Calculated properties

Sc2Ag3Ga2 [Cmmm] / DFT (r2SCAN) / closest Ga–Ga contact distance 2.50 angstrom / closest Ag–Ga contact distance 2.67 angstrom / closest Ag–Ag contact distance 2.72 angstrom / closest Sc–Ga contact distance 2.82 angstrom